Calculated properties

CrNbCs2As4 (No. 68)
functional: DFT (r2SCAN)
density: 4.51 g/cc
cohesive energy of the solid: 3.26 eV/atom